At the r2SCAN meta-GGA level, Pd2AuZn9 in P4/mmm, #123 shows a ħω_p of 8.17 eV, an RMS Fermi velocity of 12.1 ×10⁵ m/s, an electrical resistivity times electron MFP of 9.15 ×10⁻¹⁶ Ω m², a smallest principal plasma frequency of 7.94 eV, a largest principal plasma frequency of 8.28 eV and a figure of merit ρλ along the optimal transport axis of 8.99 ×10⁻¹⁶ Ω m².

At the r2SCAN+rVV10 level, La6RuIr2Br3 in C2/m, #12 shows a ħω_p of 2.39 eV, an RMS Fermi velocity of 4.22 ×10⁵ m/s, an electrical resistivity times electron MFP of 39.5 ×10⁻¹⁶ Ω m², a smallest principal plasma frequency of 0.78 eV, a largest principal plasma frequency of 2.97 eV and a figure of merit ρλ along the optimal transport axis of 26.2 ×10⁻¹⁶ Ω m².